Computed values

amorphous Cu51La49
functional: r2SCAN
remark: a learned potential made the glass
dens.: 6.872 g/cm^3
formation energy per atom (E_form): -0.076 eV per atom

ZrCo₃Al₂ in P4/mmm, No. 123
functional: r2SCAN
Θ_CW: -29 K

SrCuTeF in P4/nmm, No. 129, N(Te)
functional: r²SCAN with HSE06 band edges
number of unpaired electrons (q = 0): 1
number of unpaired electrons (q = -1): 0.00

C₇H₇BrN₂S in P1̄, No. 2, under 2 GPa pressure
functional: HSE06+D3
electron effective mass m*: 2.24 mₑ